Calculated properties

r2SCAN gives a (110) slab of La₂YNi in P4mm (4.9 Å film) a work function of 2.63 eV.
r2SCAN gives the (110) surface of half-Heusler YPdBi in F-43m (ending in YPdBi over YPdBi) a work function of 3.54 eV.
r2SCAN+rVV10 gives a (11-3) slab of Tb₆IrBr₁₀ in P-1 (terminated by 4 Br (out of Tb₄IrBr₁₀) over Tb, Tb₄IrBr₆ (out of Tb₄IrBr₁₀) and Tb) a work function of 3.89 eV.
r2SCAN+rVV10 gives a (001) slab of TiSiTe in I4/mmm a work function of 4.88 eV.
r2SCAN predicts that the (150) surface of ScSiH in Cmcm has a work function of 3.92 eV.
r2SCAN predicts that a (0001) slab of Ba₄Mn₃ScO₁₂ in R-3m (terminated by 3 O over Ba and Mn) has a work function of 4.64 eV.
PBEsol gives a (110) slab of Ir₂AuZn₃ in P4/mmm (4.4 Å film) a work function of 4.80 eV.
r2SCAN+rVV10 predicts that a (111) slab of TiTaOs₂ in Fm-3m has a work function of 3.86 eV.
PBEsol predicts that the (110) surface of HfTi3Si4 in Pmc21 (8.3 Å film) has a work function of 3.82 eV.
r2SCAN predicts that a (100) slab of YZn₃ in Pnma (terminated by half a layer of Zn over Zn and Zn) has a work function of 4.16 eV.
r2SCAN gives a (101) slab of Y₃RhSi₂ in Pnma (terminated by Y over Y and YSi₂) a work function of 2.96 eV.
PBEsol predicts that a (11-20) slab of VFe₄AlSi₂ in R-3m (7.8 Å film) (remark: doubtful) has a work function of 4.91 eV.